DFT results

K2Mo3O10 (dipotassium trimolybdate) (C2/c, monoclinic) / r2SCAN meta-GGA / depth of the hole polaron level: 2.37 eV / self-trapped hole (STH) binding energy: 0.86 eV / O-centered hole polaron level depth: 2.37 eV